Computed values

* Na3Mn(CO3)(PO4) in P21/m: HSE computed energy gap 4.89 eV
* trigonal NbS8Se2Sn4 in P-3m1, Cl replacing Se (ClSe), site fraction 1/6: HSE06+D3(BJ) (remark: doubtful: the cells may differ in a second way, such as a distortion that only some of them made, so their differences needn't come from the stated change) ΔE_sub -0.41 eV
* orthorhombic BaCd3O4 in Cmmm: GGA-PBEsol mean atomic volume 17.6 Å³ per atom
* tetragonal F6LiMnV in P4_2nm: r2SCAN+U manganese 3d occupation number per atom 5.1, occupied Mn 3d band center relative to the valence band maximum -1.99 eV, vanadium 3d occupation number per atom 2.9, occupied V 3d band center relative to the valence band maximum -2.31 eV, fluorine 2p occupation number per atom 5.7, occupied F 2p band center relative to the valence band maximum -4.80 eV
* K7SrY2B15O30 in R32: r²SCAN energy offset between the first and second valence bands 0.00 eV
* type-I clathrate Si: r²SCAN ⟨V_Bader⟩(Si) 22.0 Å³
* rhombohedral AlB4N5 in R3m, P = 10 GPa: r2SCAN-L mean atomic volume 6.6 Å³ per atom
* YPdAl2 in Cmcm: r²SCAN real part of the relative permittivity at 633 nm -4.3, ε2 at 633 nm 20
* orthorhombic AuInNi in Imma: r²SCAN stiffness coefficient c11 245 GPa, stiffness coefficient c12 85.4 GPa, stiffness coefficient c13 90.4 GPa, stiffness coefficient c22 137 GPa, stiffness coefficient c23 90.6 GPa, stiffness coefficient c33 141 GPa
* trigonal AlCu2FeO4 in P-3m1, calculated at 300 K: r2SCAN+U median mean free path Λ of thermal energy carriers 110 nm, median group speed of heat-conducting phonon modes 4.0 km s⁻¹, τ_median of heat-conducting phonons 25 ps
* monoclinic TaTe4Ti in C2/m: r2SCAN+rVV10 stiffness coefficient c11 39.7 GPa, stiffness coefficient c12 19.4 GPa, stiffness coefficient c13 16.6 GPa, stiffness coefficient c22 98.0 GPa, stiffness coefficient c23 15.7 GPa, stiffness coefficient c33 85.3 GPa
* ZnIn2O4 in Cmcm: SevenNet-0 (machine-learned potential) enthalpy of formation -1.42 eV atom⁻¹